Calculated properties

- orthorhombic Hf3Nb3H (Pmm2): PBEsol with the coupling to phonons Sommerfeld coefficient γ 41.82 mJ/(mol K²)
- orthorhombic PbPoS3 (Pnma): r2SCAN meta-GGA energy of formation -0.3 eV/atom